hybrid DFT (HSE06) run on Ag2HfWO6 (R3) finished: extinction coefficient at 589 nm = 0.000, refractive index at 193 nm = 2.109
DFT (r2SCAN) run on Sr2SnPbH12 (R-3) (remark: doubtful: two programs disagree under PBEsol) finished: extinction coefficient at 589 nm = 0.213, refractive index at 193 nm = 1.733